Nb2Ba3S7 (space group I4/mmm), neutral S self-interstitial, 24-atom cell, μ_i = μ_i(pure element) / rev-vdW-DF2 (remark: doubtful: it includes the strain energy of another functional's geometry) / formation energy 0.64 eV
Zn3Cd2S2Se3 (space group Imm2), neutral antisite S on the Se sublattice (next to 4 Zn), 30-atom cell, μ_i = μ_i(pure element) / DFT-PBEsol / formation energy -0.25 eV
AgSrTeF (space group P4/nmm), neutral vacant Ag site, in the silver-rich limit / DFT (r2SCAN) / formation energy 0.63 eV
Ag2Sc (space group I4/mmm), neutral vacant Sc site, in the scandium-rich limit / DFT (r2SCAN) / formation energy 2.65 eV
V2GaC (space group P63/mmc), neutral Ga vacancy, Ga-rich / DFT (r2SCAN) / formation energy 2.28 eV
Si4C3Ge (space group Pmn21), neutral vacant Si site (next to 3 C), 32-atom cell, μ_i = μ_i(pure element) / PET-OMat-S (machine-learned potential) / formation energy 1.22 eV
Mg15ZnO16 (space group P4/mmm), neutral O vacancy, site 4k at 0.25 0.25 0.5, O-rich / DFT (r2SCAN) / formation energy 6.60 eV
Al3P2Sb (space group Imm2), neutral antisite Sb on the P sublattice, 54-atom cell, μ_i = μ_i(pure element) / DFT (r2SCAN) / formation energy 1.25 eV
Au4LaCa3 (space group Im-3m), neutral vacant Au site, 32-atom cell, μ_i = μ_i(pure element) / WC (remark: doubtful: it includes the strain energy of another functional's geometry) / formation energy 1.73 eV
Tl2SiSe3 (space group P-1), neutral vacant Se site (site 2 of 3), 36-atom cell, μ_i = μ_i(pure element) / DFT (LDA) (remark: doubtful: it includes the strain energy of another functional's geometry) / formation energy 2.00 eV
BaOsO3 (space group Pm-3m), neutral Ba vacancy, 35-atom cell, from the pure elements / DFT-PBEsol (remark: doubtful) / formation energy 4.36 eV
ZnCd3Se2Te2 (space group Pmm2), neutral vacant Cd site (site 3 of 3), 32-atom cell, μ_i = μ_i(pure element) / hybrid DFT (HSE06) / formation energy 2.86 eV
Al3Cu2CoZrSc2 (space group Amm2), neutral vacant Zr site, 36-atom cell, μ_i = μ_i(pure element) / PET-MAD-S 1.6 (machine-learned potential) / formation energy 3.97 eV
In3Ga4As7 (space group P1), neutral Ga-on-In antisite (site 1 of 3), 28-atom cell, from the pure elements / hybrid DFT (HSE06) (remark: doubtful: it includes the strain energy of another functional's geometry) / formation energy -0.22 eV
Al2MgGeN4 (space group Pmn21), neutral vacant N site, in the nitrogen-rich limit / DFT (r2SCAN) / formation energy 4.83 eV
GaNiY (space group Pnma), neutral vacant Y site, 24-atom cell, μ_i = μ_i(pure element) / hybrid DFT (HSE06) (remark: doubtful: it includes the strain energy of another functional's geometry) / formation energy 3.18 eV
Mo2Ti2NbS10 (space group Cm), neutral vacant Ti site (site 2 of 2), 30-atom cell, μ_i = μ_i(pure element) / rVV10 (remark: doubtful: the cell, or its vacuum, may be too small for this result) / formation energy 5.26 eV
W5V4 (space group I4/mmm), neutral antisite W on the vanadium sublattice, in the tungsten-rich limit, using a cell of 27 atoms / PET-OMat-S (machine-learned potential) / formation energy -0.19 eV
ZrMgLi2O4 (space group I-4m2), neutral vacant O site, in the oxygen-rich limit / DFT (r2SCAN) / formation energy 7.23 eV
MgScZr2N4 (space group Imma), neutral Mg vacancy, Mg-rich / DFT (r2SCAN) / formation energy 2.39 eV
Al3ZrHf12 (space group P4/mmm), neutral antisite Hf on the Al sublattice (site 2 of 2), 32-atom cell, μ_i = μ_i(pure element) / MACE-MPA-0 (machine-learned potential) / formation energy 1.45 eV
SrLa3Rh8 (space group R3m), neutral Rh vacancy (site 4 of 4), 36-atom cell, from the pure elements / DFT-PBEsol / formation energy 1.88 eV
Ni9PdPt2 (space group P4/mmm), neutral vacant Ni site (site 3 of 4), 48-atom cell, μ_i = μ_i(pure element) / DFT-PBEsol / formation energy 1.48 eV
VFe5 (space group P4/mmm), neutral V vacancy, V-rich / DFT (r2SCAN) (remark: ends as Fe on V's site beside a vacancy of Fe) / formation energy 2.50 eV
Au2PdF8 (space group P21/c), neutral vacant F site, Wyckoff position 4e at (0.46, 0.73, 0.18), F-rich limit / DFT (r2SCAN) / formation energy 2.64 eV
ZnBe2BaB2O6F2 (space group P-3), neutral antisite Zn on the Be sublattice, 42-atom cell, μ_i = μ_i(pure element) / hybrid DFT (HSE06) (remark: doubtful: it includes the strain energy of another functional's geometry) / formation energy 3.62 eV
Al7CuPt4 (space group R3m), neutral vacant Pt site (site 3 of 4), 48-atom cell, μ_i = μ_i(pure element) / SevenNet-0 (machine-learned potential) / formation energy 2.89 eV
Ca2Ir4ZnGa3 (space group P-4m2), neutral Ir-on-Zn antisite, 40-atom cell, from the pure elements / vdW-DF-cx (remark: doubtful: it includes the strain energy of another functional's geometry) / formation energy 1.28 eV
LuYLa2O6 (space group P21/c), neutral vacant Y site, 40-atom cell, μ_i = μ_i(pure element) / hybrid DFT (HSE06) (remark: doubtful: it includes the strain energy of another functional's geometry) / formation energy 15.01 eV
AuCu3Sn2Bi2 (space group P3m1), neutral Bi interstitial, 32-atom cell, from the pure elements / SevenNet-l3i5 (machine-learned potential) (remark: doubtful) / formation energy 1.20 eV
VTi3Hf2N6 (space group Pm), neutral antisite Hf on the Ti sublattice (site 2 of 3), 24-atom cell, μ_i = μ_i(pure element) / DFT (r2SCAN) (remark: doubtful) / formation energy 0.12 eV
W2FeLiO8 (space group C2/c), neutral vacant O site (site 3 of 4), 48-atom cell, μ_i = μ_i(pure element) / hybrid DFT (HSE06) (remark: not the ground state; doubtful: it includes the strain energy of another functional's geometry) / formation energy 3.76 eV